{"compound": "wurtzite-stannite Cu2ZnGeS4", "space_group": "Pmn21", "method": "AMSET without the carriers' screening of phonons (r²SCAN's bands fitted to HSE06's, with spin-orbit coupling)", "μh (p = 10¹⁹ cm⁻³, 300 K, AMSET) [cm² V⁻¹ s⁻¹]": 29}